Formula  Symmetry  Method  Result
NbTiN2  P-6m2  DFT (PBE)  unit-cell volume (Z = 1) 41.24 Å³; volume per atom 10.31 Å³
MnP-type FeP  Pnma  r2SCAN meta-GGA  unit-cell volume (Z = 4) 90.68 Å³
RuSi2  Fm-3m  LDA+SOC  unit-cell volume 175.4 Å³; number of atoms in the cell 12
V2MoO8  P1  r2SCAN+rVV10  unit-cell volume 163.3 Å³; number of atoms in the cell 11; volume per atom 14.85 Å³
Nd2Mn3Ge3Si2  Ibam  DFT (PBE)  unit-cell volume (Z = 4) 697.2 Å³
Zn4HgS5  I-4m2  MACE-MPA-0 (machine-learned potential)  unit-cell volume 429.1 Å³; number of formula units Z 2
FeRh4Si2  R-3m  PET-OMat-S (machine-learned potential)  unit-cell volume (hexagonal axes, Z = 3) 292.2 Å³; volume per atom 13.91 Å³
Nb2FeCo3  P63/mmc  DFT (PBE)  unit-cell volume (12 atoms) 154.7 Å³; volume per atom 12.89 Å³
LiTaO2  R3m  DFT (PBEsol)  unit-cell volume (hexagonal axes) 114.2 Å³; number of atoms in the cell 12
cubic antiperovskite Ni3InC  -  DFT (PBEsol)  unit-cell volume (5 atoms) 55.82 Å³
TaCoCu2  Pmmn  EAM (force field)  unit-cell volume 100.7 Å³; number of formula units Z 2
L21-Ni2TiAl  -  optB88-vdW  unit-cell volume 203.8 Å³; number of atoms in the cell 16
iron diantimonide  I4/mcm  HSE06 hybrid DFT  unit-cell volume 253.8 Å³; number of atoms in the cell 12; volume per atom 21.15 Å³
SrCa5Te6  C2/m  B1WC  unit-cell volume 772.2 Å³; number of formula units Z 2
Mn2CrO4  P-1  r2SCAN+U  unit-cell volume 306.9 Å³; number of formula units Z 4
Rb2PtCl3Br3  R3m  PET-OMAD-S (machine-learned potential)  unit-cell volume (hexagonal axes) 791.1 Å³; number of atoms in the cell 27
BaBePH  P3m1  r2SCAN meta-GGA  unit-cell volume 69.63 Å³; number of formula units Z 1
praseodymium oxyselenide  P-3m1  DFT (PBE)  unit-cell volume 101.8 Å³; number of atoms in the cell 5
FeBe16Sn7Ge8As32  P-4  r2SCAN meta-GGA  unit-cell volume 1332 Å³; number of atoms in the cell 64; volume per atom 20.82 Å³
LiCl  P63mc  rev-vdW-DF2  unit-cell volume (Z = 2) 82.46 Å³; volume per atom 20.62 Å³
rock-salt tin monophosphide  Fm-3m  DFT (PBEsol)  unit-cell volume 167.6 Å³; number of atoms in the cell 8
Mn3FeSe5  P1  r2SCAN meta-GGA  unit-cell volume 223.8 Å³; number of formula units Z 1; volume per atom 24.87 Å³
Y2Ga2Se  R-3m  PET-OMat-S (machine-learned potential)  unit-cell volume (hexagonal axes, Z = 3) 338.2 Å³
BaSrMgMoO6  F-43m  r2SCAN meta-GGA  unit-cell volume 512.5 Å³; number of formula units Z 4; volume per atom 12.81 Å³
PtPdNiGa  Pmmm  r2SCAN meta-GGA  unit-cell volume (4 atoms) 54.56 Å³
Ti4Ru3  R-3  DFT (PBEsol)  unit-cell volume (hexagonal axes, Z = 6) 603.0 Å³
LaY5Sn3N2  Imm2  SevenNet-0 (machine-learned potential)  unit-cell volume (22 atoms) 568.9 Å³
TiCrMo  Imma  OFR2  unit-cell volume 177.5 Å³; number of formula units Z 4
CsKSe  Pnma  r2SCAN+rVV10  unit-cell volume (12 atoms) 450.6 Å³
LuScS2Cl2  Pmm2  rVV10  unit-cell volume 146.4 Å³; number of formula units Z 1
TiOsIrIn  F-43m  r2SCAN meta-GGA  unit-cell volume (Z = 4) 250.6 Å³
Sc2ZrAg  P4/mmm  r2SCAN meta-GGA  unit-cell volume 87.44 Å³; number of atoms in the cell 4